Simulation summary

a Fe3Sn electrode on amorphous HfO2 was studied in r2SCAN (remark: a learned potential made the glass; this method failed a lab check: effective work function on HfO₂), where its effective metal work function equals 4.42 eV.

Within r2SCAN, a BiSn electrode on amorphous Al2O3 (remark: a learned potential made the glass; this method failed a lab check: effective work function on HfO₂) is found to have an effective metal work function of 4.164 eV.

Within r2SCAN, a crystalline MoW electrode on amorphous HfO2, with 2 interfacial O atoms per nm² (remark: a learned potential made the glass; this method failed its lab check) is found to have an effective metal work function of 4.056 eV.

an IrRe electrode on amorphous HfO2 was studied in r2SCAN (remark: a learned potential made the glass; this method failed a lab check: effective work function on HfO₂), where its effective metal work function equals 4.54 eV.

Within r2SCAN, a CoSb electrode on amorphous HfSiO4 (remark: a learned potential made the glass; this method failed a lab check: effective work function on HfO₂) is found to have an effective metal work function of 4.68 eV.

Within r2SCAN, a crystalline Hf3TaN4 electrode on amorphous ZrO2, with 2 interfacial O atoms per nm² (remark: a learned potential made the glass; this method failed its lab check) is found to have an effective metal work function of 3.638 eV.

Within r2SCAN, crystalline Ni3V on amorphous HfO2 (remark: a learned potential made the glass; this method failed its lab check) is found to have an effective metal work function of 4.390 eV.

a crystalline Mo3Zr electrode on amorphous Al2O3, with 7 interfacial O atoms per nm² was studied in r2SCAN (remark: a learned potential made the glass; this method failed its lab check), where its effective metal work function equals 4.361 eV.

crystalline Mo3WN4 on amorphous ZrO2 with 2 O/nm² between them was studied in r2SCAN (remark: a learned potential made the glass; this method failed its lab check), where its effective metal work function equals 4.341 eV.

Within r2SCAN, a largely disordered Mo3Ca electrode on amorphous HfO2, with 4.5 interfacial O atoms per nm² (remark: a learned potential made the glass; this method failed its lab check) is found to have an effective metal work function of 3.513 eV.

Within r2SCAN, a W3Rh electrode on amorphous Al2O3 (remark: a learned potential made the glass; this method failed a lab check: effective work function on HfO₂) is found to have an effective metal work function of 4.25 eV.

Within r2SCAN, a largely disordered AuZr electrode on amorphous Al2O3, with 7 interfacial O atoms per nm² (remark: a learned potential made the glass; this method failed its lab check) is found to have an effective metal work function of 4.131 eV.